First-principles data

compound	space group	theory	formation energy per atom [eV/atom]
SrPbMnCl6	P-31c	r2SCAN+U+rVV10	-1.90